{"formula": "CsYIn2BrCl5", "sg": "P1", "xc": "r²SCAN", "shear modulus (VRH average) [GPa]": 2.77, "polycrystalline Young's modulus (Hill) [GPa]": 7.07, "maximum phonon frequency at Γ (simulation cell) [cm-1]": 254.5, "ΔE_mix vs. R3 CsYIn₂Cl₆ and R3 CsYIn₂Br₆ [meV per atom]": -10.91, "ν (Hill average)": 0.278, "polycrystalline P-wave velocity [km/s]": 1.665}
{"formula": "Fe₅SiSn₄", "sg": "No. 123", "xc": "PET-OMat-S (machine-learned potential)", "shear modulus (VRH average) [GPa]": 36.98, "polycrystalline Young's modulus (Hill) [GPa]": 99.88, "stiffness matrix element C11 [GPa]": 182.7, "stiffness matrix element C12 [GPa]": 45.75, "stiffness matrix element C13 [GPa]": 90.68, "stiffness matrix element C33 [GPa]": 196.1}
{"formula": "Se₄SnTa₂", "sg": "No. 12", "xc": "PET-OMat-S (machine-learned potential)", "shear modulus (VRH average) [GPa]": 29.98, "polycrystalline Young's modulus (Hill) [GPa]": 76.19, "ν (Hill average)": 0.271, "polycrystalline P-wave velocity [km/s]": 3.437, "aggregate shear-wave velocity VS [km/s]": 1.927, "θD from the mean sound velocity [K]": 223.2}
{"formula": "WAuSe4", "sg": "P2/m", "xc": "SevenNet-0 (machine-learned potential)", "remark": "doubtful: it relaxed to a cell whose proportions differ from the given one's by over 8%", "shear modulus (VRH average) [GPa]": 10.43, "polycrystalline Young's modulus (Hill) [GPa]": 27.17, "maximum phonon frequency at Γ (simulation cell) [cm-1]": 201.2, "ν (Hill average)": 0.303, "polycrystalline P-wave velocity [km/s]": 2.127, "aggregate shear-wave velocity VS [km/s]": 1.132}